- chalcopyrite AgInTe2: HSE06 hybrid DFT unit cell volume (16 atoms) 547.4 Å³